DFT results

With r2SCAN meta-GGA, we obtain for BaLaAlO4 (P212121) an a-axis thermal pressure coefficient at 300 K of 3.2 MPa/K, a temperature derivative of thermal pressure in the b direction at 300 K of 3.8 MPa/K and a thermal pressure coefficient along the c axis at 300 K of 3.6 MPa/K.

With r2SCAN meta-GGA, we obtain for Mg4IrPdSi2 (P-6m2) an a-axis thermal pressure coefficient at 300 K of 3.8 MPa/K, a temperature derivative of thermal pressure in the b direction at 300 K of 3.8 MPa/K and a thermal pressure coefficient along the c axis at 300 K of 2.9 MPa/K.

Calculations on AlC2Zr3 MAX phase (P63/mmc, No. 194) with r2SCAN meta-GGA yield an a-axis thermal pressure coefficient at 300 K of 3.3 MPa/K, a temperature derivative of thermal pressure in the b direction at 300 K of 3.3 MPa/K and a thermal pressure coefficient along the c axis at 300 K of 2.5 MPa/K.

Calculations on 4H-Ag with r2SCAN meta-GGA yield an a-axis thermal pressure coefficient at 300 K of 6.1 MPa/K, a temperature derivative of thermal pressure in the b direction at 300 K of 6.1 MPa/K and a thermal pressure coefficient along the c axis at 300 K of 6.1 MPa/K.

Calculations on Ni3Pt (I4/mmm, No. 139) with r2SCAN meta-GGA yield an a-axis thermal pressure coefficient at 300 K of 7.3 MPa/K, a temperature derivative of thermal pressure in the b direction at 300 K of 7.3 MPa/K and a thermal pressure coefficient along the c axis at 300 K of 7.5 MPa/K.

Calculations on B2LaRh3 (P6/mmm, No. 191) with r2SCAN meta-GGA yield an a-axis thermal pressure coefficient at 300 K of 5.8 MPa/K, a temperature derivative of thermal pressure in the b direction at 300 K of 5.8 MPa/K and a thermal pressure coefficient along the c axis at 300 K of 7.4 MPa/K.

With r2SCAN meta-GGA, we obtain for orthorhombic CoGeMn an a-axis thermal pressure coefficient at 300 K of 4.6 MPa/K, a temperature derivative of thermal pressure in the b direction at 300 K of 5.5 MPa/K and a thermal pressure coefficient along the c axis at 300 K of 5.9 MPa/K.